Pb2LaTaO6 (C2/m) was studied in SevenNet-l3i5+D3(BJ) (machine-learned potential), where its unit-cell volume equals 309.8 Å³, its number of atoms in the cell equals 20 and its volume per atom equals 15.49 Å³.
Within non-SCC DFTB (tight binding), moganite (SiO2) (C2/c) is found to have a conventional cell volume of 451.8 Å³ and a number of formula units Z of 12.
tetragonal Sr2SnAgN (P4/mmm) was studied in DFT-r2SCAN, where its volume of the conventional unit cell (Z = 1) equals 124.1 Å³ and its volume per atom equals 24.83 Å³.
Within DFT-r2SCAN, orthorhombic Y2Ag2Te (Amm2) is found to have a unit cell volume of 265.6 Å³, a number of formula units Z of 2 and a volume per atom of 26.56 Å³.
Within DFT-r2SCAN, tetragonal MnCoNiGe (P42/mmc) is found to have a unit cell volume of 95.12 Å³, a number of atoms in the cell of 8 and a volume per atom of 11.89 Å³.
Within DFT-HSE06, RbLiO6 (C2/m) is found to have a unit cell volume of 235.2 Å³, a number of formula units Z of 2 and a volume per atom of 14.70 Å³.
Within rev-vdW-DF2, rhombohedral SiNH6F (R3m) is found to have a volume of the conventional unit cell (hexagonal axes, 27 atoms) of 276.5 Å³.
CaPS2Br (C2/m) was studied in r²SCAN+D3(BJ), where its conventional cell volume (20 atoms) equals 498.4 Å³.
tetragonal CsNaSe (P4/nmm) was studied in GAM, where its conventional cell volume equals 218.5 Å³, its number of atoms in the cell equals 6 and its volume per atom equals 36.42 Å³.
monoclinic Mg2GaAlIn2O8 (Cm) was studied in DFT-r2SCAN, where its cell volume equals 314.7 Å³, its number of formula units Z equals 2 and its volume per atom equals 11.24 Å³.
triclinic GeV16S24 (P-1) was studied in DFT-r2SCAN, where its unit cell volume (Z = 1) equals 721.6 Å³.
Within DFT-r2SCAN, orthorhombic Li2MgGeS4 (Pmn21) is found to have a unit cell volume (16 atoms) of 332.6 Å³ and a volume per atom of 20.79 Å³.
Within DFT-r2SCAN, NaCu3HfSe4 (P-43m) is found to have a volume of the conventional unit cell (9 atoms) of 211.6 Å³ and a volume per atom of 23.51 Å³.
Within r²SCAN+rVV10, orthorhombic (NO2)PF6 (Cmmm) is found to have a cell volume of 225.8 Å³ and a number of formula units Z of 2.
Within r²SCAN+U, BaSmFe2O5 (P4/mmm) is found to have a unit cell volume (Z = 1) of 117.9 Å³ and a volume per atom of 13.10 Å³.
tetragonal Ba3In2S5I2 (I4/mmm) was studied in DFT-r2SCAN, where its volume of the conventional unit cell (Z = 2) equals 735.8 Å³.